Simulation summary

crystal & space group & system & theory & remark & calculated energy band gap [eV] & measured \\
\hline
anti-Ruddlesden–Popper Ca4As2O & - & biaxial ε∥ = -1.5%, (100) plane & hybrid DFT (HSE06) & - & 1.89 & - \\
Ba4ZrN4 & P-1, #2 & - & hybrid DFT (HSE06) & - & 1.81 & - \\
α-lithium oxide & - & +1.5% strain applied along the [001] axis & DSH & - & 8.89 & unstrained Li2O (Fm-3m): band gap = 8.0 eV (single crystal) \\
CsCoAsCl6 & C2 & - & r²SCAN+U+rVV10 & - & 2.83 & - \\
NbMnIrGa & F-43m, #216 & - & DFT (r2SCAN) & - & 0.00 & - \\
α-germanium telluride & R3m, #160 & - & B3LYP & it relaxed far from the starting structure & 2.79 & optical gap = 0.8 eV (crystalline, approximate absorption edge, probably Burstein-shifted above the true gap) \\
SrCaSn2N4 & R-3m, #166 & - & r²SCAN+rVV10 & - & 1.85 & - \\
Mg3IrCu2 & P-3m1, #164 & - & hybrid DFT (HSE06) & - & 0.00 & - \\
Au2MoO4 & Fd-3m & - & DFT (LDA) & - & 0.40 & - \\
LiHgPu2O8 & Cmmm, #65 & - & hybrid DFT (HSE06) & - & 0.71 & - \\
Hf3S5Te & P3m1 & +1.5% shear strain between [11-20] and [0001] & DFT (LDA) & - & 0.00 & - \\
Ti8FeCo3In4 & P1 & - & DFT (LDA) & - & 0.00 & - \\
Tc2O3F2 & P-1, #2 & - & hybrid DFT (HSE06) & - & 2.15 & - \\
HfZrS3Te & P3m1 & - & hybrid DFT (HSE06) & - & 0.00 & - \\
CrTiBr6 & C2/c, #15 & - & r²SCAN+U+rVV10 & - & 1.28 & - \\
CdZn4Al2 & C2/m, #12 & - & hybrid DFT (HSE06) & - & 0.00 & - \\